## B2Os2Sr (space group I4/mmm)
DFT (r2SCAN) results
magnetic moment per formula unit: 0.00 μB

## RaCd30S31 (space group R-3)
DFT (PBEsol) results
magnetic moment per formula unit: 0.00 μB

## Tb4PdZn3 (space group P4/mmm)
DFT (r2SCAN) results
remark: 4f moments left out
magnetic moment per formula unit: 0.00 μB

## MgB4O7 (space group P6122)
r²SCAN+rVV10 results
magnetic moment per formula unit: 0.00 μB